First-principles data

Formula, Symmetry, Method, Remark, Magnetic moment [μB/formula unit]
Co5NiCu2, P2/m, DFT (PBEsol), another spin order may be lower, 8.79
VSSe, Cm, optB88-vdW, another spin order may be lower, 0.85
wilkmanite (Ni3Se4), C2/m, r2SCAN+rVV10, -, 0.4
Eu3Mg4Y, P4/mmm, WC, another spin order may be lower, 21.57
Tl2CrFCl3, Immm, DFT (PBEsol), another spin order may be lower, 3.99
PdSeS, P212121, r2SCAN+rVV10, -, 0.00
ZrTiTe4, P2/m, r2SCAN+rVV10, -, 0.00
VSbO4 (vanadium antimonate), P-421m, r2SCAN+U, -, 0.00
Ni3PdPt3, R-3, DFT (r2SCAN), -, 4.11
La4Ni3IrAl4, Pm, r2SCAN+rVV10, -, 0.00
NaAg3In2, P6mm, DFT (r2SCAN), -, 0.00
NbCuSiSb, P4/nmm, r2SCAN+rVV10, -, 0.00
Y3ZrN4, Cmmm, DFT (r2SCAN), -, 0.00
TiMnAl2, P4/mmm, DFT (r2SCAN), the magnetic order is undecided, 3.07
Sm2ZnAl, Cmmm, DFT (LDA), another spin order may be lower, 11.89
BaAgSF, P4/nmm, HSEsol, -, 0.00
Ba2Ag2CoO2Se2, I4/mmm, DFT (r2SCAN), doubtful: it relaxed to a cell whose proportions differ from the given one's by over 8%; other calculations of this phase find no net moment, 2.94
Li2TaNbO4, P-6m2, DFT (r2SCAN), -, 0.00
TiTaS6, P-1, DFT (r2SCAN), -, 0.00
NbMoF6, Fm-3m, WC, -, 1.00
CaNi3O6, R-3, r2SCAN+U, -, 0.00
Y2Hf2N3, R-3m, DFT (r2SCAN), the magnetic order is undecided, 0.52
NaCrTcO4, Cm, r2SCAN+U, -, 0.00
Ca3La2Sn3, P63/mcm, r2SCAN+rVV10, -, 0.00
PdNi2, P-3m1, DFT (LDA), -, 1.63
VMnC, P21212, DFT (r2SCAN), -, 1.7
AuAsI, P-1, r2SCAN+rVV10, -, 0.00
FeGa, Pm-3m, DFT (LDA), -, 0.70
BaCaLuSi2O2N2F5, I-4, DFT (r2SCAN), -, 0.00
ErCo2Si2, I4/mmm, DFT (r2SCAN), other calculations of this phase find no net moment, 2.68
ScVTe4, P-6m2, vdW-DF-cx, another spin order may be lower, 0.90
Ag7Co3, C2/m, DFT (PBEsol), another spin order may be lower, 5.05